Calculated properties

Compound	Space group	Functional	Remark	Result
BaB₆ (barium boride)	#221	r²SCAN+SOC	The undoped crystal's own electrons and holes change the coefficient by 10 μV/K or more up to 10¹⁹ per cm³ at 300 K, up to 10²⁰ at 600 K and up to 10²⁰ at 900 K, and the second set's often at heavier doping and lower temperature too. Those values, of which some even have their sign reversed, hang on the gap, and on giving electrons and holes the same relaxation time. r2SCAN usually makes a gap too narrow. HSE06 gives these bands a gap of 0.40 eV	intrinsic Seebeck coefficient at 300 K 7 uV/K; intrinsic Seebeck coefficient at 600 K -1 uV/K; intrinsic Seebeck coefficient at 900 K -11 uV/K
W3MoSe8	P-6m2	HSE06+SOC	-	intrinsic Seebeck coefficient at 600 K -130 uV/K; intrinsic Seebeck coefficient at 900 K -28 uV/K
CuInS₂ (copper indium disulfide)	#33	r²SCAN+SOC	The undoped crystal's own electrons and holes change the coefficient by 10 μV/K or more up to 10¹⁹ per cm³ at 600 K and up to 10²⁰ at 900 K, and the second set's often at heavier doping and lower temperature too. Those values, of which some even have their sign reversed, hang on the gap, and on giving electrons and holes the same relaxation time. r2SCAN usually makes a gap too narrow. HSE06 gives these bands a gap of 1.21 eV	Seebeck coefficient S_c of the undoped material at 300 K -574 uV/K; Seebeck coefficient S_c of the undoped material at 600 K -276 uV/K; Seebeck coefficient S_c of the undoped material at 900 K -186 uV/K
rock-salt samarium monobismuthide	-	HSE06	-	intrinsic Seebeck coefficient at 300 K -4 uV/K; intrinsic Seebeck coefficient at 600 K -8 uV/K; intrinsic Seebeck coefficient at 900 K -12 uV/K